DFT results

Crystal	Symmetry	Method	Calculated lowest direct bandgap [eV]
CrSiF6	P-1	HSE06	4.19